Computed values

compound & space group & method & electron density of states mass [m_e] & effective density of conduction states at 300 K [per cm³] & distance to the next conduction band of its spin [eV] & hole mass [m_e] & hole density of states mass [m_e] & effective density of valence states at 300 K [per cm³] \\
\hline
silver manganese fluoride Ag$_2$MnF$_8$ & P$\bar{3}$m1, trigonal & r2SCAN+U & 4.2 & 2.1e+20 & 0.03 & 0.56 & 3.6 & 1.7e+20 \\